DFT results

formula & symmetry & method & remark & mixing enthalpy with respect to Fm-3m BaO and Fm-3m BaSe [meV/atom] \\
\hline
Ba2SeO & P4/mmm & GGA-PBE & doubtful: the cell and its end members may not have kept one structure & 299.2 \\